Q: What does r2SCAN give for Sr2PtCu3Sb4 [P-4m2]?
A: The absorptive part of the interband relative permittivity at 3 eV is 11 and the absorptive part of the interband relative permittivity at 5 eV is 7.7.